Simulation summary

According to PBE+U, Ni2O5SmSr (Pmma) has a unit-cell volume (Z = 2) of 229.3 Å³.
According to HSE06 hybrid DFT, O7Pb2Y2 (Fd-3m) has a unit-cell volume (Z = 8) of 1199 Å³.
According to r2SCAN meta-GGA, In3S3Tl (Pnnm) has a unit-cell volume of 740.6 Å³ and a number of formula units Z of 4.
At the r2SCAN+U level, CrTiVO6 (Pc) shows a unit-cell volume (Z = 2) of 182.5 Å³ and a volume per atom of 10.14 Å³.
At the r2SCAN meta-GGA level, Rh2SnZr2 (P4/mbm) shows a unit-cell volume of 186.5 Å³ and a number of formula units Z of 2.
At the HSE06 hybrid DFT level, LaNaNbO6Sc (C2/m) shows a unit-cell volume of 506.8 Å³ and a number of atoms in the cell of 40.
According to DFT (PBEsol), Ir2Nb2V3Zr (C2) has a unit-cell volume of 245.9 Å³ and a number of formula units Z of 2.
At the vdW-DF-cx level, SbTe3 (Cmcm) shows a unit-cell volume of 490.2 Å³ and a number of formula units Z of 4.
At the DFT (PBEsol) level, AgBi3S5 (C2/m) shows a unit-cell volume of 862.4 Å³, a number of formula units Z of 4 and a volume per atom of 23.96 Å³.
At the PET-OMat-S (machine-learned potential) level, Pb6S2Se3Te (P2) shows a unit-cell volume of 362.8 Å³ and a number of atoms in the cell of 12.
At the DFT (PBEsol) level, NiV2 (Fmmm) shows a unit-cell volume of 143.2 Å³ and a number of atoms in the cell of 12.
According to r2SCAN+rVV10, CuSn (P2_1/m) has a unit-cell volume of 71.65 Å³ and a number of formula units Z of 2.